orthorhombic BaI₂ (100)/orthorhombic Bi₂TeO₆ (010), coincidence cell 2 | r²SCAN+rVV10 | work of separation W_sep 0.809 J/m2 | shortest distance across the interface 2.76 Å | interface dipole barrier 0.400 eV
scheelite-type SrZnF₄ (001)/kesterite Cu₂ZnSnS₄ (100) | r²SCAN+rVV10 | work of separation W_sep 0.569 J/m2 | shortest distance across the interface 1.99 Å | interface dipole barrier 0.146 eV
tetragonal TaAs (103)/delafossite PtCoO₂ (011̄2) | r²SCAN+rVV10 | work of separation W_sep 1.58 J/m2 | shortest distance across the interface 1.87 Å | work function difference (film minus the substrate) -0.17 eV
cubic CaF₂ (110)/orthorhombic AlGaN₂ (100) [wurtzite (11-20)] | r²SCAN+rVV10 | work of separation W_sep 1.52 J/m2 | shortest distance across the interface 1.76 Å | interface dipole barrier -2.22 eV